Calculated properties

r2SCAN gives PaPd2Ge2 (No. 139) a volume of the conventional unit cell of 180.4 Å³, a number of formula units Z of 2 and a volume per atom of 18.04 Å³.
HSE06 predicts that Zr2N2Se (P63/mmc) has a volume of the conventional unit cell (10 atoms) of 151.3 Å³.
r²SCAN+rVV10 predicts that TiNb2O (No. 5) has a volume of the conventional unit cell (Z = 10) of 568.0 Å³.
r2SCAN gives Pb6Zn2TeSSe6 (No. 107) a volume of the conventional unit cell (32 atoms) of 887.4 Å³ and a volume per atom of 27.73 Å³.
r2SCAN gives Nb5Co6Pt (No. 71) a volume of the conventional unit cell of 331.9 Å³ and a number of atoms in the cell of 24.
r2SCAN predicts that Eu3Os4Ge13 (Pm-3n) has a volume of the conventional unit cell of 759.6 Å³, a number of atoms in the cell of 40 and a volume per atom of 18.99 Å³.
r2SCAN gives Y2InSn2 (No. 127) a volume of the conventional unit cell of 269.5 Å³ and a number of formula units Z of 2.
r2SCAN predicts that HfZr2N4 (No. 74) has a volume of the conventional unit cell (Z = 4) of 377.4 Å³ and a volume per atom of 13.48 Å³.
HSE06 gives W2SiP (P4mm) a volume of the conventional unit cell of 55.13 Å³ and a number of formula units Z of 1.
PET-OMat-S (machine-learned potential) predicts that NbMoSi (No. 189) has a volume of the conventional unit cell (9 atoms) of 140.3 Å³ and a volume per atom of 15.59 Å³.
SevenNet-l3i5 (machine-learned potential) predicts that InGaAs2 (No. 156) has a volume of the conventional unit cell of 107.1 Å³ and a number of formula units Z of 1.
PBEsol predicts that Cd2PI (No. 156) has a volume of the conventional unit cell of 123.9 Å³ and a number of formula units Z of 1.